[r2SCAN+rVV10] C12H40As2Mn3N8S8 (P-1): electron band mass = 1.40 m_0
[rVV10] C18H14O2Se2 (No. 2), under biaxial strain of -1.5% in the (001) plane (remark: doubtful): electron band mass = 1.16 m_0
[r2SCAN+rVV10] Ba2Li2AsP (No. 187): electron band mass = 0.44 m_0
[r2SCAN+rVV10] PaNaRb2Se4 (No. 10): electron band mass = 8.90 m_0